DFT results

MoVFeO7 [P-1, No. 2] | r²SCAN+U+rVV10, with HSE06's ε∞ | highest vibration at Γ, with the longitudinal shift: 1046 cm⁻¹ | largest principal refractive index: 2.09